First-principles data

* Hf3ZrS8 (R-3m), interstitial S, in the growth that favours it most: r²SCAN+rVV10 with HSE06 band edges (remark: further charges may be stable) formation energy with Fermi level in mid gap 1.45 eV